B4PNSb2 [R3m, No. 160] / PBEsol / lowest optical-branch frequency at the BZ center (negative for an imaginary mode) -200.7 cm-1
La3Co4Ga2 [C2/m, No. 12] / r²SCAN (remark: metallic, and in good metals electrons carry most of the heat) / ratio of bulk to shear moduli (K/G) 3.37 / longitudinal speed of sound 3.78 km s⁻¹ / transverse sound velocity 1.74 km s⁻¹ / vm 1.96 km s⁻¹ / T_Debye 215 K / minimal lattice thermal conductivity (k_min) 0.55 W/m-K
TaNb5W6 [Immm, No. 71] / r²SCAN / Ta 5d partial density of states at the Fermi level per eV per Ta atom 0.47 / Nb 4d partial density of states at the Fermi level per eV per Nb atom 0.45 / W 5d partial density of states at the Fermi level per eV per W atom 0.59
Sc2RuGa2 [C2/m] / r²SCAN / minimum Ru–Ga interatomic distance 2.48 Å / shortest Ga–Ga bond length 2.58 Å / minimum Sc–Ru interatomic distance 2.70 Å
PdNi2Cd [P4/mmm, No. 123] / PBEsol / elastic modulus C12 151.0 GPa / elastic modulus C13 147.1 GPa / elastic modulus C33 193.1 GPa / elastic modulus C44 87.16 GPa / maximum site-projected spin moment 0.452 Bohr magnetons / Poisson's ratio (Voigt–Reuss–Hill average) 0.348
FrSH [I4/m, No. 87] / r²SCAN+rVV10 / electron effective mass mn* (density of states) 0.30 m_e / effective DOS Nc (T = 300 K) 4.2e+18 per cm³ / energy of the next conduction band above the lowest one 0.01 eV / hole effective mass 1.8 m_e / valence band DOS mass 2.1 m_e / effective density of states in the valence band at 300 K 7.5e+19 per cm³
Sc5S7 [C2/m, No. 12] / r²SCAN / rigidity modulus 47 GPa / modulus of elasticity in tension 121 GPa
NaGaSe2 [I-42d, No. 122] / SOGGA / electron band mass 0.19 m_e
CaCuP4O12 [C2/c, No. 15] / r²SCAN+U / calcium electric field gradient (Vzz) 2.94 ×10²¹ V/m² / η of the EFG at Ca 0.99 / magnitude of e²qQ/h at the Ca site 2.90 MHz / highest-frequency Ca NQR line 0.555 MHz / copper electric field gradient (Vzz) 27.6 ×10²¹ V/m² / η of the EFG at Cu 0.28
Ce6TaO12 [R-3, No. 148] / r²SCAN+U / local magnetic moment on Ce 0.78 Bohr magnetons
C13H20BNO2 [P-1, No. 2] / HSE06 / theoretical E_gap 5.07 eV
Al2BiSb [I-42d, No. 122], at a temperature of 600 K / r²SCAN+rVV10 / frequency below which phonons contribute 50% of κL 35 cm-1 / frequency below which phonons contribute 90% of κL 82 cm-1
YBiO3 [R3c, No. 161] / r²SCAN / powder d_eff 9.32 pm/V / max. d_SHG (all polarizations parallel) 12.4 pm/V / Miller's ratio 0.160 pm/V
CsCeS2Cl [P21/m] / r²SCAN+rVV10 / chlorine electric field gradient (Vzz) 3.27 ×10²¹ V/m² / η of the EFG at Cl 0.76 / magnitude of e²qQ/h at the Cl site 6.46 MHz / highest-frequency Cl NQR line 3.53 MHz
Ca3In2Ga4 [C2/m, No. 12] / r²SCAN / interband imaginary permittivity ε″ at 0.5 eV 34 / interband imaginary permittivity ε″ at 0.75 eV 22 / interband imaginary permittivity ε″ at 1 eV 19 / interband imaginary permittivity ε″ at 1.25 eV 24 / interband imaginary permittivity ε″ at 1.5 eV 26 / interband imaginary permittivity ε″ at 2 eV 27
Cu2HgSiSSe3 [Cm, No. 8] / PET-OMat-S (machine-learned potential) / B0 61 GPa